Simulation summary

r2SCAN gives monoclinic HgLiRbF<sub>4</sub> in P2<sub>1</sub>/m a unit cell volume (14 atoms) of 216.6 Å³ and a volume per atom of 15.47 Å³.
HSEsol gives ZnIBr in Pna21 a unit cell volume (12 atoms) of 410.8 Å³.
PBEsol gives tetragonal Ga<sub>4</sub>V<sub>2</sub>Sc in I4/mmm a volume of the unit cell (Z = 2) of 210.6 Å³.
r2SCAN predicts that rhombohedral Co<sub>5</sub>Li<sub>4</sub>O<sub>10</sub> in R-3m has a cell volume V (hexagonal axes, 57 atoms) of 470.2 Å³ and a volume per atom of 8.250 Å³.
r2SCAN gives Ce4Ge5Si2 in P2/m a volume of the conventional unit cell of 247.9 Å³ and a number of formula units Z of 1.
PET-MAD-S 1.6 (machine-learned potential) predicts that wurtzite zinc selenide in P6<sub>3</sub>mc has a conventional cell volume (Z = 2) of 91.14 Å³.
PBE+D3 predicts that cubic In<sub>3</sub>AlN<sub>4</sub> in P-43m has a unit cell volume of 113.8 Å³ and a number of formula units Z of 1.
r2SCAN gives Ni3Cr4O9 in C2/c a volume of the conventional unit cell of 615.0 Å³, a number of formula units Z of 4 and a volume per atom of 9.610 Å³.
r2SCAN gives trigonal LuCsO<sub>2</sub> in P3<sub>1</sub>21 a volume of the conventional unit cell (Z = 3) of 273.4 Å³ and a volume per atom of 22.78 Å³.
BEEF-vdW gives monoclinic In<sub>2</sub>CdBa<sub>2</sub>O<sub>6</sub> in C2/m a cell volume V (Z = 2) of 413.3 Å³.
r2SCAN gives orthorhombic Al<sub>3</sub>V<sub>12</sub>Sb in Pmmm a conventional cell volume (16 atoms) of 225.9 Å³.
PBE gives CrN in I4/mmm a volume of the unit cell of 35.42 Å³ and a number of formula units Z of 2.
PBEsol predicts that K2OsCl4Br2 in Imm2 has a unit cell volume (Z = 2) of 482.1 Å³.
rSCAN gives zinc-blende indium phosphide a unit cell volume (8 atoms) of 204.6 Å³.
rVV10 gives RuN3O3Br in P63mc a unit cell volume (Z = 2) of 295.1 Å³ and a volume per atom of 18.44 Å³.
HSE06 predicts that orthorhombic SnNi<sub>5</sub> in Cmmm (remark: doubtful: the cells may be in different spin or electronic states, so their differences needn't come from the stated change) has a volume of the unit cell of 141.7 Å³ and a number of formula units Z of 2.
r²SCAN+rVV10 predicts that rhombohedral Al<sub>2</sub>CaGe<sub>2</sub>As<sub>2</sub> in R-3m has a unit cell volume (hexagonal axes, 21 atoms) of 477.5 Å³ and a volume per atom of 22.74 Å³.
MACE-MPA-0 (machine-learned potential) gives YPdAgGe2 in I-4m2 a unit cell volume (10 atoms) of 191.0 Å³.
PET-MAD-S 1.6 (machine-learned potential) predicts that Heusler SnAg<sub>2</sub>Li has a cell volume (Z = 4) of 289.4 Å³ and a volume per atom of 18.09 Å³.
PET-OMat-S+D3(BJ) (machine-learned potential) gives trigonal AlSc<sub>5</sub>N<sub>6</sub> in P31m a unit cell volume (12 atoms) of 152.9 Å³.
rSCAN predicts that rhombohedral AuPt in R-3m has a cell volume (hexagonal axes) of 98.80 Å³ and a number of atoms in the cell of 6.
r2SCAN gives tetragonal Y<sub>3</sub>CBi in P4/mbm a volume of the unit cell of 237.6 Å³ and a number of formula units Z of 2.
PET-OMat-S (machine-learned potential) predicts that rhombohedral Co<sub>3</sub>VZr<sub>2</sub> in R-3m has a conventional cell volume (hexagonal axes) of 257.8 Å³ and a number of formula units Z of 3.
r2SCAN predicts that hexagonal Ir<sub>3</sub>Ce<sub>7</sub> in P6<sub>3</sub>mc has a unit cell volume of 534.2 Å³ and a number of formula units Z of 2.
r2SCAN predicts that orthorhombic CoZrSc<sub>2</sub> in Pnma has a cell volume (16 atoms) of 322.6 Å³.
PBE+U predicts that monoclinic Ni<sub>4</sub>CdO<sub>7</sub> in C2/c has a cell volume (48 atoms) of 633.1 Å³.
LDA gives trigonal B<sub>2</sub>NP in P3m1 a volume of the unit cell of 34.04 Å³ and a number of formula units Z of 1.
PBE predicts that α-quartz silica in P3<sub>2</sub>21 has a conventional cell volume (9 atoms) of 114.8 Å³.
HSE06 gives hexagonal Ir<sub>2</sub>Nb in P6/mmm a unit cell volume (3 atoms) of 46.14 Å³.
r²SCAN+rVV10 gives tetragonal GaTi<sub>2</sub>H in I4/mcm a conventional cell volume (16 atoms) of 201.8 Å³.
GFN1-xTB (tight binding) gives InGa5P4 in R3m a conventional cell volume (hexagonal axes) of 730.7 Å³ and a number of formula units Z of 3.
PBEsol predicts that rhombohedral CdMgTe<sub>2</sub> in R3m has a unit cell volume (hexagonal axes) of 405.6 Å³ and a number of formula units Z of 3.